DFT results

## Au$_{2}$In$_{3}$Sb (space group Pn$\bar{3}$m, #224)
r2SCAN results
volume of the unit cell: 294.0 Å³
number of formula units Z: 2

## GePb$_{8}$C (space group R3m, #160)
r2SCAN results
volume of the conventional unit cell (hexagonal axes, 30 atoms): 1051 Å³
volume per atom: 35.02 Å³

## BaGeS2 (space group Pm)
r2SCAN results
unit cell volume: 106.0 Å³
number of atoms in the cell: 4

## CaSc$_{2}$Pt$_{3}$ (space group P4/mmm, #123)
r2SCAN results
unit cell volume (6 atoms): 112.9 Å³

## GaB$_{5}$Sb$_{3}$As$_{3}$ (space group Cm, #8)
r2SCAN results
unit-cell volume: 414.6 Å³
number of formula units Z: 2

## Ca$_{2}$Al$_{3}$Ga$_{5}$ (space group P2, #3)
r2SCAN+SOC results
volume of the unit cell (10 atoms): 202.8 Å³

## cubic perovskite TlNiF$_{3}$
r2SCAN results
remark: not the ground state
conventional cell volume (Z = 1): 68.32 Å³
volume per atom: 13.66 Å³

## Ba$_{2}$(C$_{2}$O$_{4}$)$_{2}$·7H$_{2}$O (space group C2/c, #15)
r2SCAN+rVV10 results
unit-cell volume: 1364 Å³
number of formula units Z: 4

## Hf4BO3 (space group Pm-3m)
SevenNet-0 (machine-learned potential) results
cell volume (8 atoms): 100.8 Å³
volume per atom: 12.60 Å³

## MgFe2Ni3Sb3 (space group P63mc)
r2SCAN results
cell volume (Z = 2): 317.7 Å³

## CrCu4 (space group C2/m)
r2SCAN+rVV10 results
cell volume V: 113.2 Å³
number of atoms in the cell: 10
volume per atom: 11.32 Å³

## Fe$_{4}$Ni$_{5}$PtCu$_{2}$ (space group I4/mmm, #139)
PBEsol results
unit cell volume (Z = 2): 269.9 Å³

## Nb$_{2}$MoRu (space group P4/mmm, #123)
LDA results
volume of the conventional unit cell: 61.85 Å³
number of atoms in the cell: 4

## Zr$_{2}$B (space group R$\bar{3}$m, #166)
PET-OMAD-S (machine-learned potential) results
unit-cell volume (hexagonal axes): 296.9 Å³
number of formula units Z: 6

## NaNbN$_{2}$ (space group R$\bar{3}$m, #166)
optB88-vdW results
volume of the conventional unit cell (hexagonal axes, Z = 3): 145.2 Å³
volume per atom: 12.10 Å³

## AuAgSn (space group Imm2, #44)
HSE06 results
remark: doubtful: it relaxed to a cell whose proportions differ from the given one's by over 8%
unit cell volume (6 atoms): 128.3 Å³